{"formula": "SrLi2O2", "sg": "I41/amd, no. 141", "xc": "r²SCAN+D4", "cell volume [Å³]": 269.9, "number of atoms in the cell": 20}
{"formula": "Gd3Rh2Ag", "sg": "P4/mmm, no. 123", "xc": "r2SCAN", "cell volume [Å³]": 130.7, "number of formula units Z": 1}